Simulation summary

Q: What does r2SCAN+rVV10 give for Rb2TiI2Br4 [I4/mmm]?
A: The unit-cell volume is 618.3 Å³ and the number of atoms in the cell is 18.

Q: What does r2SCAN meta-GGA give for ordered Ge0.9375Si0.0625 [#216]?
A: The unit-cell volume is 1448 Å³ and the number of atoms in the cell is 64.

Q: What does DFT (PBEsol) give for KNaTa2O6 [#123]?
A: The unit-cell volume is 125.2 Å³ and the number of formula units Z is 1.

Q: What does r2SCAN meta-GGA give for Ca2Al2Ge3 [#12]?
A: The unit-cell volume is 634.8 Å³ and the number of formula units Z is 4.

Task: estimate the SCAN+rVV10 result for InGaAl2As2Sb2 [#3].
Answer: unit-cell volume 215.4 Å³ and number of formula units Z 1

Task: estimate the mBEEF result for CdTiGa2 [#123].
Answer: unit-cell volume 66.13 Å³ and number of atoms in the cell 4

Task: estimate the DFT (PBE) result for BiAsO4 [P-4m2].
Answer: unit-cell volume (6 atoms) 79.64 Å³

Task: estimate the r2SCAN meta-GGA result for MgGeAs2 [Pna21].
Answer: unit-cell volume (Z = 4) 395.8 Å³

Task: estimate the r2SCAN meta-GGA result for TiMo2Sn [#131].
Answer: unit-cell volume (Z = 2) 133.8 Å³

Task: estimate the MACE-MPA-0 (machine-learned potential) result for EuMgSb [I4/mmm].
Answer: unit-cell volume 346.5 Å³ and number of atoms in the cell 12

Task: estimate the SevenNet-l3i5 (machine-learned potential) result for Cr6PGe5 [#155] (remark: doubtful: it relaxed to a cell whose proportions differ from the given one's by over 8%).
Answer: unit-cell volume (hexagonal axes, Z = 3) 501.8 Å³

Task: estimate the HSE06 hybrid DFT result for GePb9 [#160].
Answer: unit-cell volume (hexagonal axes) 1194 Å³ and number of atoms in the cell 30

Task: estimate the r2SCAN meta-GGA result for Ti3Fe4Ga [#123].
Answer: unit-cell volume (8 atoms) 99.18 Å³

Task: estimate the r2SCAN meta-GGA result for YAuAl [#187].
Answer: unit-cell volume 126.8 Å³ and number of formula units Z 2

Q: What does r2SCANh+SOC give for YTiNO2 [I212121]?
A: The unit-cell volume is 227.8 Å³, the number of atoms in the cell is 20 and the volume per atom is 11.39 Å³.

Q: What does DFT (PBEsol) give for AuLi2AsS4 [P-42m]?
A: The unit-cell volume is 163.1 Å³ and the number of formula units Z is 1.